First-principles data

RuAu<sub>3</sub>Zn<sub>6</sub> [P2<sub>1</sub>/m] / r2SCAN / ΔE<sub>hull</sub>: 37 meV atom⁻¹ / E<sub>coh</sub> per atom: 2.71 eV atom⁻¹ / electronic density of states at the Fermi level N(E<sub>F</sub>): 0.31 per eV per atom / band-structure Sommerfeld coefficient γ<sub>band</sub>: 7.2 mJ/(mol K²) / crystal density: 12.11 g cm⁻³ / spin-orbit-corrected formation energy per atom: -0.180 eV atom⁻¹
Zr<sub>2</sub>CoAs<sub>2</sub> [P6<sub>3</sub>/mmc] / PBEsol+DMFT / γ: 20.410 mJ/(mol K²)